DFT results

monoclinic Ir2As3N [P21], cell parameters taken from Ir2P3N / BLYP / calculated band gap: 0.30 eV
Au2Cu [P-62m] / r2SCAN+SOC / near-Fermi-level density of states (DOS, window half-width ≈ 0.4 eV): 0.306 states/eV per atom
Hf3Ni2RhGa3 [P-62m] / r²SCAN / principal EFG component V_zz at the Hf site: -4.07 ×10²¹ V/m² / electric field gradient asymmetry η at the hafnium nucleus: 0.73 / absolute value of the nuclear quadrupole coupling constant of hafnium: 332 MHz / highest pure quadrupole resonance frequency of hafnium: 67.1 MHz / principal EFG component V_zz at the Ni site: 5.76 ×10²¹ V/m² / electric field gradient asymmetry η at the nickel nucleus: 0.00
rhombohedral Ba3InRhO6 [R-3c], at T = 300 K / r²SCAN / κ_ph: 5.8 W/mK / isotopically pure lattice thermal conductivity: 5.9 W/mK / lattice thermal conductivity κ_L for 100 nm grains: 4.0 W/mK / lattice component of thermal diffusivity: 2.6 mm²/s / isochoric heat capacity per unit volume: 2.23 MJ/(m³ K) / mode-heat-capacity-weighted average anharmonic linewidth as a percentage of frequency: 1.9
tetragonal Pt4Si [P4/nmm] / r²SCAN / single-crystal elastic constant C11: 322 GPa / single-crystal elastic constant C12: 227 GPa / single-crystal elastic constant C13: 186 GPa / single-crystal elastic constant C33: 339 GPa / single-crystal elastic constant C44: 60.8 GPa / single-crystal elastic constant C66: 134 GPa
monoclinic C11H14N2O5 [P21] / r2SCAN+rVV10 / V/N: 8.8 Å³ per atom
monoclinic AgBi2PuO8 [C2/m] / r²SCAN / plasma frequency ω_p: 0.60 eV / RMS Fermi velocity: 1.79 ×10⁵ m/s / λ × ρ_0: 260 ×10⁻¹⁶ Ω m² / lowest Drude plasma frequency: 0.40 eV / maximum plasma frequency: 0.72 eV / electrical resistivity times electron mean free path (ρ·λ) for transport along the best axis: 188 ×10⁻¹⁶ Ω m²
triclinic In4Ga4P7As [P1], neutral missing P atom (site 3 of 7), 32-atom cell, chemical potentials of the pure elements / HSE (remark: doubtful: it includes the strain energy of another functional's geometry) / formation energy E_f: 2.49 eV
orthorhombic MgSeO4 [Cmcm] / r²SCAN / average on-site force constant of Mg: 145 N/m / average on-site force constant of Se: 985 N/m / average on-site force constant of O: 287 N/m
monoclinic Rb3FeS3 [P21/c] / HSE / calculated smallest direct gap: 2.89 eV
trigonal BaMg2CrH8 [P-3m1] / r²SCAN / ΔE_hull: 30 meV/atom / cohesive energy: 2.62 eV/atom / crystallographic density D_x: 3.08 g/cm³
B2 PdAl [Pm-3m], u: 3.0, double counting: fixed, bands: r2scan, kelvin: 600 / r2SCAN+DMFT at 600 K with U = 3 eV and a fixed double counting, paramagnetic / gap in the paramagnetic DMFT spectral function: 0.0 eV / DFT+DMFT mass enhancement factor: 1.00 / Sommerfeld coefficient γ per formula unit from DMFT: 1.2 mJ/(mol K²) / maximum persistent local moment μ_loc (one Cartesian component, paramagnetic DMFT): 0.00 Bohr magnetons
alpha-quartz SiO2, O-O pair (O_i–O_i) / HSE (remark: O_i–O_i(-3) is lower with its parts further apart; O_i–O_i(-3) may not be converged; shallow levels aren't counted) / lowest stable charge state: -3 e
rhombohedral NiSiF6 [R-3] / r2SCAN+U (remark: without LO-TO splitting) / highest optical phonon frequency at Γ: 711 cm-1
monoclinic Tl4SiS4 [P21/c] / HSE / V/N: 29.8 Å³ per atom
Zr8Ni3Ag [P4/mmm] / r²SCAN / single-crystal elastic constant C11: 202 GPa / single-crystal elastic constant C12: 66.4 GPa / single-crystal elastic constant C13: 95.5 GPa / single-crystal elastic constant C33: 153 GPa / single-crystal elastic constant C44: 55.5 GPa / single-crystal elastic constant C66: 34.7 GPa
tetragonal CaGaN [P4/nmm] / r²SCAN / C33: 223.0 GPa / C44: 49.04 GPa / Voigt-Reuss-Hill Poisson ratio ν_VRH: 0.249 / polycrystalline longitudinal sound velocity: 5.937 km/s / polycrystalline shear wave velocity: 3.432 km/s / Debye characteristic temperature from elastic data: 450.5 K
tetragonal SrCe2Se2F4 [I4/mmm] / r²SCAN / Ce 5d electron count per atom (filled states): 1.3 / centre of gravity of the occupied Ce 5d states with respect to the top of the valence band: -3.74 eV / Ce 4f electron count per atom (filled states): 1.2 / centre of gravity of the occupied Ce 4f states with respect to the top of the valence band: -0.33 eV / Se 4p electron count per atom (filled states): 4.6 / centre of gravity of the occupied Se 4p states with respect to the top of the valence band: -2.52 eV
orthorhombic Cs3HgSn4 [Pmmn] / r²SCAN / worst-axis resistivity scaling figure of merit ρ_0 × λ: 239 ×10⁻¹⁶ Ω m²
Cu2ZnSnS4(100) [I-4] on top of HfZrO4(001) [P-1] [baddeleyite (001)] / r2SCAN+rVV10 with HSE06 band edges / valence band offset E_v(Cu2ZnSnS4) − E_v(HfZrO4): 2.19 eV / conduction band offset E_c(Cu2ZnSnS4) − E_c(HfZrO4): -1.85 eV
orthorhombic Li3NbO4 [Pmn21], at T = 300 K / r²SCAN / intragrain lattice thermal conductivity along a for a grain size of 100 nm: 7.7 W/mK / b-axis lattice thermal conductivity of a single 100 nm grain: 5.9 W/mK / c-axis lattice thermal conductivity of a single 100 nm grain: 10 W/mK
orthorhombic Bi5SeS4 [Immm] / DFT-LDA / lowest optical phonon frequency at Γ (imaginary shown as negative): -142.4 cm-1
AlSe [R3m] / r2SCAN+rVV10 / shear modulus of elasticity: 19.0 GPa / Young's modulus: 47.2 GPa / Poisson's ratio ν: 0.24 / crystallographic density D_x: 3.52 g/cm³ / incompressibility K: 25.4 GPa / universal anisotropy factor A_U: 3.5
tetragonal ZnGa2Bi2 [P4/mbm] / r²SCAN / electronic DOS at the Fermi energy: 0.47 per eV per atom
tetragonal ZrTiN2 [P4/mmm] / r²SCAN / distance between the nearest titanium and nitrogen atoms: 2.21 angstrom / distance between the nearest zirconium and nitrogen atoms: 2.21 angstrom
FeP4O12 [C2/c] / r2SCAN+U / calculated smallest direct gap: 0.15 eV
Ba2Bi2O7 [Imma], O vacancy, site 8h at 0 0.09 0.29, in equilibrium with the phases into which the crystal would decompose / r2SCAN with HSE06 band edges (remark: further charges may be stable) / energy of defect formation with the Fermi level at the gap centre: -0.29 eV
monoclinic CdZn5STe3Se2 [Pm] / GGA-PBEsol / enthalpy of formation: -0.51 eV/atom
PdAu2 [I4/mmm] / r²SCAN / imaginary part of the interband dielectric function at 0.5 eV: 14 / imaginary part of the interband dielectric function at 0.75 eV: 12 / imaginary part of the interband dielectric function at 1 eV: 21 / imaginary part of the interband dielectric function at 1.25 eV: 23 / imaginary part of the interband dielectric function at 1.5 eV: 21 / imaginary part of the interband dielectric function at 2 eV: 14
Ac2RuO6 [P21/c] / r²SCAN / enthalpy of formation: -2.54 eV/atom
monoclinic CdSbP [C2] / GW (G0W0@r2SCAN) / calculated band gap: 0.68 eV
cubic Ag3PO4 [P-43n] / RPBE / enthalpy of formation: -0.96 eV/atom; vs experimental value: formation enthalpy = -1005 kJ/mol (298 K)